Formula & Space group & Method & Result \\
\hline
ordered Cd$_{0.5}$Hg$_{0.5}$Te & Cm & Stillinger-Weber (force field) & unit-cell volume (16 atoms) 541.4 Å³; volume per atom 33.84 Å³ \\
Cr1 Ni1 P1 & Pnma & r²SCAN & unit cell volume (12 atoms) 142.1 Å³; volume per atom 11.84 Å³ \\
Fe12 O19 Pb1 & P6$_3$/mmc & revPBE & unit cell volume 709.8 Å³; number of atoms in the cell 64 \\
In4 Mg1 Mn1 S5 Se3 & Cm & GGA-PBEsol & unit cell volume (Z = 2) 645.6 Å³; volume per atom 23.06 Å³ \\
cotunnite-type CaH$_2$ & - & GGA-PBEsol & unit cell volume 137.1 Å³; number of formula units Z 4 \\
Hg2 S2 Se1 Zn1 & I$\bar{4}$m2 & PBE+D3(BJ) & volume of the conventional unit cell (Z = 2) 296.1 Å³ \\
LaFe4Sb12 & Im-3 & GGA-PBE & cell volume V (34 atoms) 775.9 Å³ \\
Bi25 Ga1 O39 & P1 & HSE06 & unit cell volume 1093 Å³; number of atoms in the cell 65; volume per atom 16.81 Å³ \\
Bi1 Ga2 Sb1 & P$\bar{4}$m2 & LDA & unit-cell volume (4 atoms) 116.2 Å³ \\
cubic Laves phase TaCo$_2$ & - & OFR2 & volume of the conventional unit cell 294.2 Å³; number of formula units Z 8 \\
Ta3MnFe2 & P4/mmm & r²SCAN & unit cell volume (Z = 1) 86.38 Å³ \\
SnGeTe2 & Cm & SevenNet-l3i5 (machine-learned potential) & conventional cell volume 246.5 Å³; number of formula units Z 2; volume per atom 30.81 Å³ \\